Calculated properties

Task: estimate the r2SCAN meta-GGA result for RhPd2Pt (space group P4/mmm).
Answer: partial DOS of Rh 4d states at EF per eV and Rh atom 1.76, partial DOS of Pd 4d states at EF per eV and Pd atom 1.02 and partial DOS of Pt 5d states at EF per eV and Pt atom 1.15

Task: estimate the r2SCAN meta-GGA result for La2Pd4Ge3As (space group P4mm, No. 99).
Answer: partial DOS of La 5d states at EF per eV and La atom 0.62, partial DOS of La 4f states at EF per eV and La atom 0.086, partial DOS of Pd 4d states at EF per eV and Pd atom 0.30, partial DOS of Ge 4s states at EF per eV and Ge atom 0.050, partial DOS of Ge 4p states at EF per eV and Ge atom 0.37 and partial DOS of As 4s states at EF per eV and As atom 0.036

Q: What does r2SCAN meta-GGA give for SrIrAl4 (space group Pmma, No. 51)?
A: The partial DOS of Sr 4d states at EF per eV and Sr atom is 0.25, the partial DOS of Ir 5d states at EF per eV and Ir atom is 0.24 and the partial DOS of Al 3p states at EF per eV and Al atom is 0.25.

Task: estimate the r2SCAN meta-GGA result for Y3MnAl3Si2 (space group P-62m, No. 189).
Answer: partial DOS of Y 4d states at EF per eV and Y atom 0.48, partial DOS of Mn 3d states at EF per eV and Mn atom 0.90, partial DOS of Al 3p states at EF per eV and Al atom 0.15 and partial DOS of Si 3p states at EF per eV and Si atom 0.15

Q: What does r2SCAN meta-GGA give for LaNi5H7 (space group P63mc)?
A: The partial DOS of La 5d states at EF per eV and La atom is 0.31, the partial DOS of La 4f states at EF per eV and La atom is 0.059, the partial DOS of Ni 3d states at EF per eV and Ni atom is 0.61 and the partial DOS of H 1s states at EF per eV and H atom is 0.062.

Q: What does r2SCAN meta-GGA give for Ba4Mg3Ag (space group P4/mmm, No. 123)?
A: The partial DOS of Ba 5d states at EF per eV and Ba atom is 1.26 and the partial DOS of Ag 4d states at EF per eV and Ag atom is 0.035.

Q: What does r2SCAN meta-GGA give for ZrMnNi (space group Amm2, No. 38)?
A: The partial DOS of Zr 4d states at EF per eV and Zr atom is 0.74, the partial DOS of Mn 3d states at EF per eV and Mn atom is 0.36 and the partial DOS of Ni 3d states at EF per eV and Ni atom is 0.40.

Task: estimate the r2SCAN meta-GGA result for Cu2Si (space group Immm, No. 71).
Answer: partial DOS of Cu 3d states at EF per eV and Cu atom 0.089 and partial DOS of Si 3p states at EF per eV and Si atom 0.28

Task: estimate the r2SCAN meta-GGA result for LaMg3Zn (space group P21/m).
Answer: partial DOS of La 5d states at EF per eV and La atom 1.87, partial DOS of La 4f states at EF per eV and La atom 0.15 and partial DOS of Zn 3d states at EF per eV and Zn atom 0.012

Q: What does r2SCAN meta-GGA give for RhPdGe (space group F-43m, No. 216)?
A: The partial DOS of Rh 4d states at EF per eV and Rh atom is 0.65, the partial DOS of Pd 4d states at EF per eV and Pd atom is 0.26, the partial DOS of Ge 4s states at EF per eV and Ge atom is 0.053 and the partial DOS of Ge 4p states at EF per eV and Ge atom is 0.21.

Task: estimate the r2SCAN meta-GGA result for Sc5Mg4 (space group I4/mmm, No. 139).
Answer: partial DOS of Sc 3d states at EF per eV and Sc atom 1.30

Task: estimate the r2SCAN meta-GGA result for MnFe (space group P4/mmm, No. 123).
Answer: partial DOS of Mn 3d states at EF per eV and Mn atom 0.29 and partial DOS of Fe 3d states at EF per eV and Fe atom 0.38

Task: estimate the r2SCAN meta-GGA result for MgAgAl2 (space group Cmcm, No. 63).
Answer: partial DOS of Ag 4d states at EF per eV and Ag atom 0.037 and partial DOS of Al 3p states at EF per eV and Al atom 0.32

Task: estimate the r2SCAN meta-GGA result for Sc5MgRh6 (space group Immm, No. 71).
Answer: partial DOS of Sc 3d states at EF per eV and Sc atom 0.27 and partial DOS of Rh 4d states at EF per eV and Rh atom 0.11

Q: What does r2SCAN meta-GGA give for Hf2TiRu3 (space group P4/mmm, No. 123)?
A: The partial DOS of Hf 5d states at EF per eV and Hf atom is 0.16, the partial DOS of Ti 3d states at EF per eV and Ti atom is 0.29 and the partial DOS of Ru 4d states at EF per eV and Ru atom is 0.12.

Task: estimate the r²SCAN+rVV10 result for CaLa5Se8 (space group I-4, No. 82).
Answer: partial DOS of Ca 3d states at EF per eV and Ca atom 0.19, partial DOS of La 5d states at EF per eV and La atom 1.00, partial DOS of La 4f states at EF per eV and La atom 0.33 and partial DOS of Se 4p states at EF per eV and Se atom 0.065

Task: estimate the r2SCAN meta-GGA result for Au2Zn3Sn2 (space group P63/mmc).
Answer: partial DOS of Au 5d states at EF per eV and Au atom 0.11, partial DOS of Zn 3d states at EF per eV and Zn atom 0.006, partial DOS of Sn 5s states at EF per eV and Sn atom 0.14 and partial DOS of Sn 5p states at EF per eV and Sn atom 0.50

Task: estimate the r2SCAN meta-GGA result for MgCuAl (space group Imma).
Answer: partial DOS of Cu 3d states at EF per eV and Cu atom 0.050 and partial DOS of Al 3p states at EF per eV and Al atom 0.25

Task: estimate the r2SCAN meta-GGA result for Ca2FeIr3Ge4 (space group P-4m2, No. 115).
Answer: partial DOS of Ca 3d states at EF per eV and Ca atom 0.29, partial DOS of Fe 3d states at EF per eV and Fe atom 0.94, partial DOS of Ir 5d states at EF per eV and Ir atom 0.53, partial DOS of Ge 4s states at EF per eV and Ge atom 0.042 and partial DOS of Ge 4p states at EF per eV and Ge atom 0.35

Task: estimate the r2SCAN meta-GGA result for Ag2Au5Zn2In (space group P4/mbm, No. 127).
Answer: partial DOS of Ag 4d states at EF per eV and Ag atom 0.036, partial DOS of Au 5d states at EF per eV and Au atom 0.072, partial DOS of Zn 3d states at EF per eV and Zn atom 0.006, partial DOS of In 5s states at EF per eV and In atom 0.11 and partial DOS of In 5p states at EF per eV and In atom 0.45

Q: What does r2SCAN meta-GGA give for CuSnAs2 (space group I-42d, No. 122)?
A: The partial DOS of Cu 3d states at EF per eV and Cu atom is 0.45, the partial DOS of Sn 5s states at EF per eV and Sn atom is 0.025, the partial DOS of Sn 5p states at EF per eV and Sn atom is 0.18, the partial DOS of As 4s states at EF per eV and As atom is 0.025 and the partial DOS of As 4p states at EF per eV and As atom is 0.75.

Q: What does r²SCAN+rVV10 give for Au2SnBi (space group R3m, No. 160)?
A: The partial DOS of Au 5d states at EF per eV and Au atom is 0.10, the partial DOS of Sn 5s states at EF per eV and Sn atom is 0.074, the partial DOS of Sn 5p states at EF per eV and Sn atom is 0.66, the partial DOS of Bi 6s states at EF per eV and Bi atom is 0.034 and the partial DOS of Bi 6p states at EF per eV and Bi atom is 0.48.

Q: What does r2SCAN meta-GGA give for Lu3HgN (space group Pm-3m, No. 221)?
A: The partial DOS of Lu 5d states at EF per eV and Lu atom is 0.14, the partial DOS of Lu 4f states at EF per eV and Lu atom is 0.00, the partial DOS of Hg 5d states at EF per eV and Hg atom is 0.017 and the partial DOS of N 2p states at EF per eV and N atom is 0.002.

Task: estimate the r2SCAN meta-GGA result for Ti4Au3Al2 (space group C2/m).
Answer: partial DOS of Ti 3d states at EF per eV and Ti atom 0.91, partial DOS of Au 5d states at EF per eV and Au atom 0.090 and partial DOS of Al 3p states at EF per eV and Al atom 0.19

Q: What does r2SCAN meta-GGA give for Sr2Ag4Ga3Sn (space group P-4m2, No. 115)?
A: The partial DOS of Sr 4d states at EF per eV and Sr atom is 0.49, the partial DOS of Ag 4d states at EF per eV and Ag atom is 0.069, the partial DOS of Ga 4s states at EF per eV and Ga atom is 0.058, the partial DOS of Ga 4p states at EF per eV and Ga atom is 0.63, the partial DOS of Sn 5s states at EF per eV and Sn atom is 0.057 and the partial DOS of Sn 5p states at EF per eV and Sn atom is 0.40.

Task: estimate the r2SCAN meta-GGA result for ScMgRh (space group Pnma, No. 62).
Answer: partial DOS of Sc 3d states at EF per eV and Sc atom 0.73 and partial DOS of Rh 4d states at EF per eV and Rh atom 0.25

Q: What does r2SCAN meta-GGA give for Sc12HfIn3 (space group P4/mmm, No. 123)?
A: The partial DOS of Sc 3d states at EF per eV and Sc atom is 0.71, the partial DOS of Hf 5d states at EF per eV and Hf atom is 0.98, the partial DOS of In 5s states at EF per eV and In atom is 0.009 and the partial DOS of In 5p states at EF per eV and In atom is 0.20.

Task: estimate the r2SCAN meta-GGA result for GdPdCd (space group P-62m, No. 189).
Answer: partial DOS of Gd 5d states at EF per eV and Gd atom 0.94, partial DOS of Gd 4f states at EF per eV and Gd atom 0.049, partial DOS of Pd 4d states at EF per eV and Pd atom 0.12 and partial DOS of Cd 4d states at EF per eV and Cd atom 0.009

Q: What does r²SCAN+rVV10 give for Sr3Mg2Bi4 (space group C2/m, No. 12)?
A: The partial DOS of Sr 4d states at EF per eV and Sr atom is 0.33, the partial DOS of Bi 6s states at EF per eV and Bi atom is 0.034 and the partial DOS of Bi 6p states at EF per eV and Bi atom is 0.94.

Q: What does r2SCAN meta-GGA give for HfNiRhZn (space group F-43m, No. 216)?
A: The partial DOS of Hf 5d states at EF per eV and Hf atom is 0.65, the partial DOS of Ni 3d states at EF per eV and Ni atom is 0.73, the partial DOS of Rh 4d states at EF per eV and Rh atom is 0.52 and the partial DOS of Zn 3d states at EF per eV and Zn atom is 0.011.

Q: What does r²SCAN+rVV10 give for Rb2RhBr2Cl4 (space group I4/mmm, No. 139)?
A: The partial DOS of Rh 4d states at EF per eV and Rh atom is 2.24, the partial DOS of Br 4p states at EF per eV and Br atom is 0.77 and the partial DOS of Cl 3p states at EF per eV and Cl atom is 0.26.

Q: What does r2SCAN meta-GGA give for La2Cu7Ga3 (space group P2/m, No. 10)?
A: The partial DOS of La 5d states at EF per eV and La atom is 0.79, the partial DOS of La 4f states at EF per eV and La atom is 0.092, the partial DOS of Cu 3d states at EF per eV and Cu atom is 0.11, the partial DOS of Ga 4s states at EF per eV and Ga atom is 0.041 and the partial DOS of Ga 4p states at EF per eV and Ga atom is 0.49.